Calculated properties

HSE06 gives ZnGeS3 in No. 148 an electron effective mass m* of 0.20 mₑ. HSE06 predicts that a sheet of CoCrS2Br2 (-1% uniaxial strain along a shortest lattice vector) has a conduction band minimum below the vacuum level of 5.24 eV. r2SCAN predicts that KLaI4 in No. 123 has an average volume per atom of 43.6 Å³ per atom. r2SCAN predicts that the amorphous Lu0.6Zr0.4O1.7/GaN insulator-semiconductor interface (remark: a learned potential made the glass) has a gate insulator density ρ_ins of 7.552 g cm⁻³ and a relative permittivity of the insulating film at optical frequencies of 3.973. r2SCAN gives SrCdOSe in No. 186 a calculated lowest direct bandgap of 1.97 eV. r2SCAN+rVV10 with HSE06 band edges predicts that monolayer YOBr stacked on monolayer BiOI (remark: this method failed a lab check: barrier for holes) has a VBM of the bottom layer relative to the top layer of 1.17 eV. HSE06+D3 predicts that a sheet of Cu2SnBr6 in No. 148 (1 layer) has a cleavage energy E_cl of 0.17 J/m2. r2SCAN+SOC gives arsenolite (As4O6) a spin-orbit-induced spin splitting in the valence band of 0.00 meV, a valence-band spin-splitting constant of 0.00 eV Å, an energy separation of the spin-split conduction bands of 0.00 meV and a conduction-band spin-splitting coefficient α of 0.00 eV Å. Meep, on r2SCAN+U with the gap of HSE06 gives Ni2V4O9 in No. 9 a wire-grid polarizer extinction ratio at 365 nm of 1.9 dB and a transmission of the wire grid at 365 nm of 90 %. r2SCAN+rVV10 gives half-Heusler MgPdSb in F-43m a D_calc of 6.80 g cm⁻³, an energy above the lowest-energy combination of other phases of -49 meV per atom, an atomization energy per atom of 3.67 eV per atom and a density of states at the Fermi level of 0.40 per eV per atom. r2SCAN gives Li2YZrF8 in No. 82 an electron DOS mass m_de of 9.9 mₑ, an effective density of states in the conduction band at 300 K of 7.8e+20 cm^-3, an E(next same-spin CB) − E(lowest CB) of 0.66 eV, an energy separation to the opposite-spin conduction band minimum of 0.65 eV, a hole density-of-states effective mass of 20 mₑ and a VB effective density of states at 300 K of 2.2e+21 cm^-3. r2SCAN gives Ca6N3IBr2 in No. 164 a bulk modulus K of 59 GPa.